First-principles data

Formula  Space group  Method  Result
Y2O3  P63cm  DFT-r2SCAN  volume of the unit cell 448.8 Å³; number of atoms in the cell 30; volume per atom 14.96 Å³
Cs1 Pd1 Si1  P4/nmm  r²SCAN+rVV10  volume of the unit cell 166.7 Å³; number of formula units Z 2
Au1 Hf1 Ni1  I4mm  DFT-r2SCAN  volume of the unit cell (Z = 2) 96.90 Å³
Li2BaCaSb2  P-3m1  DFT-PBEsol  volume of the unit cell 161.6 Å³; number of atoms in the cell 6
Ag1 Zn1 Zr6  Pm-3  DFT-HSE06  volume of the unit cell 169.2 Å³; number of atoms in the cell 8; volume per atom 21.15 Å³
Ca1 Cu3 F12 Li4  Im-3  DFT-r2SCAN  volume of the unit cell 393.2 Å³; number of atoms in the cell 40
Fe2 Ni1 Pd1  Pmma  DFT-r2SCAN  volume of the unit cell (8 atoms) 99.60 Å³; volume per atom 12.45 Å³
N1 Zr1  P63/mmc  DFT-PBEsol  volume of the unit cell (4 atoms) 49.08 Å³